{"formula": "NaLuS2 (sodium lutetium sulfide)", "sg": "C2/m, No. 12", "xc": "GGA-PBEsol", "bulk modulus B0 [GPa]": 52}
{"formula": "Zr2VB6", "sg": "R-3m, No. 166", "xc": "GGA-PBEsol", "bulk modulus B0 [GPa]": 257}
{"formula": "antiperovskite Sr3NBi", "xc": "PET-OMAD-S (machine-learned potential)", "bulk modulus B0 [GPa]": 49}
{"formula": "BiInO3", "sg": "Pna21", "xc": "r²SCAN", "bulk modulus B0 [GPa]": 105}